DFT results

According to BEEF-vdW, Au2CaSnS3Te (Cm) has a unit cell volume (Z = 2) of 456.3 Å³ and a volume per atom of 28.52 Å³.